Calculated properties

formula; theory; remark; result; lab value
TaSi2(10-10) covered by PaAs2(001); r2SCAN+rVV10; -; "work of separation (WoS) 1.97 J/m²; shortest nearest-neighbor distance across the interface 2.47 Å; work function difference (film minus the substrate) 0.78 eV"; -
ZnGa2S4(100) covered by SrSb2O6(10-12); r2SCAN+rVV10; -; "work of separation (WoS) 0.709 J/m²; shortest nearest-neighbor distance across the interface 1.90 Å; interface dipole Δ -1.18 eV"; -
Y2BiO2(001) covered by MnAl(001); r2SCAN+rVV10; -; "work of separation (WoS) 2.71 J/m²; shortest nearest-neighbor distance across the interface 2.79 Å"; -
CaCd2P2(0001) covered by BaMg2As2(0001); r2SCAN+rVV10; -; "work of separation (WoS) 1.58 J/m²; shortest nearest-neighbor distance across the interface 2.69 Å; interface dipole Δ -0.641 eV"; -
Ru(0001) on top of WSi2(001) (molybdenum disilicide structure); r2SCAN+rVV10; this method failed its lab check; "interfacial cleavage energy 4.85 J/m²; metal–substrate work of adhesion Wa (not exceeding 2σ_metal) 4.85 J/m²; equilibrium contact angle 60 deg"; -
PbSe(100) covered by BeSe(110), lattice match 3; r2SCAN+rVV10; -; "work of separation (WoS) 0.262 J/m²; shortest nearest-neighbor distance across the interface 3.40 Å; interface dipole Δ -0.0824 eV"; -
Pm-3m ScAl3(110) on Im-3m W(110), fit 4; r2SCAN+rVV10; -; "work of separation (WoS) 3.67 J/m²; shortest nearest-neighbor distance across the interface 2.46 Å; work function difference (film minus the substrate) -0.879 eV"; -
LiI(110) covered by cubic LaAlO3(110); r2SCAN+rVV10; -; "work of separation (WoS) 0.647 J/m²; shortest nearest-neighbor distance across the interface 1.83 Å; interface dipole Δ -0.346 eV"; -
YInO3(10-10) covered by InAs(100); r2SCAN+rVV10; -; "work of separation (WoS) 1.20 J/m²; shortest nearest-neighbor distance across the interface 2.12 Å; interface dipole Δ 1.03 eV"; -
ScF3(110) covered by Nb2O5(001); r2SCAN+rVV10; -; "work of separation (WoS) 1.39 J/m²; shortest nearest-neighbor distance across the interface 2.00 Å; interface dipole Δ -2.01 eV"; -
Fm-3m Cu(110) on Fm-3m HfO2(110), fit 4; r2SCAN+rVV10; this method failed a lab check: work of separation; work of separation (WoS) 1.35 J/m²; -
Rb2ZnCl4(001) covered by Cs2HgO2(110); r2SCAN+rVV10; -; "work of separation (WoS) 0.292 J/m²; shortest nearest-neighbor distance across the interface 2.84 Å; interface dipole Δ -0.415 eV"; -
Pb(001) on top of CaMoO4(001) (scheelite structure); r2SCAN+rVV10; this method failed a lab check: a work of adhesion's change between two substrates; "interfacial cleavage energy 0.31 J/m²; metal–substrate work of adhesion Wa (not exceeding 2σ_metal) 0.31 J/m²; equilibrium contact angle 110 deg"; -
Ag2BaSnS4(001) covered by Hf(10-10), lattice match 2; r2SCAN+rVV10; this method failed a lab check: work of separation; work of separation (WoS) 2.88 J/m²; -
Fd-3m YIr2(110) on Pnma GeS(001); r2SCAN+rVV10; this method failed a lab check: work of separation; work of separation (WoS) 2.50 J/m²; -
Cu(001) on top of SiC(110) (zinc blende structure); r2SCAN+rVV10; this method failed its lab check; "interfacial cleavage energy 2.94 J/m²; metal–substrate work of adhesion Wa (not exceeding 2σ_metal) 2.94 J/m²; equilibrium contact angle 63 deg"; Cu on SiC: work of adhesion 0.898 J/m² (ceramic, 1408 K, liquid metal with 4.3 at% Si, reaction-bonded SiC, sessile drop contact angle)
orthorhombic perovskite BaTiO3(100) covered by Sr3Sn2O7(100); r2SCAN+rVV10; -; "work of separation (WoS) 2.99 J/m²; shortest nearest-neighbor distance across the interface 1.92 Å; interface dipole Δ -2.65 eV"; -
Ba2SnO4(001) covered by SrBi2O4(100); r2SCAN+rVV10; -; "work of separation (WoS) 0.363 J/m²; shortest nearest-neighbor distance across the interface 3.14 Å; interface dipole Δ -0.0243 eV"; -
Nb3Pt(100) covered by SmRh(100); r2SCAN+rVV10; -; "work of separation (WoS) 4.51 J/m²; shortest nearest-neighbor distance across the interface 2.41 Å; work function difference (film minus the substrate) -0.26 eV"; -
Sb(0001) on Mo-ended MoC(0001) (tungsten carbide structure); r2SCAN+rVV10; -; "interfacial cleavage energy 1.74 J/m²; metal–substrate work of adhesion Wa (not exceeding 2σ_metal) 0.601 J/m²; equilibrium contact angle 0 deg; interface distance d_int 2.38 Å"; -
MgSe(100) covered by SrTa2O6(100); r2SCAN+rVV10; -; "work of separation (WoS) 0.79 J/m²; shortest nearest-neighbor distance across the interface 2.04 Å; interface dipole Δ -1.17 eV"; -
AlInP2(100) [zincblende (110)] covered by AgAlSe2(110), lattice match 2; r2SCAN+rVV10; -; "interfacial separation energy per unit area 0.64 J/m²; distance between the closest film and substrate atoms 2.30 Å; interface dipole Δ 0.09 eV"; -
P41212 Ti5Si4(001) on Fm-3m HfN(100); r2SCAN+rVV10; -; "work of separation (WoS) 2.39 J/m²; shortest nearest-neighbor distance across the interface 2.05 Å; work function difference (film minus the substrate) 1.49 eV"; -
MgPd(111) covered by Cu(111); r2SCAN+rVV10; -; "work of separation (WoS) 2.85 J/m²; shortest nearest-neighbor distance across the interface 2.51 Å; work function difference (film minus the substrate) 0.432 eV"; -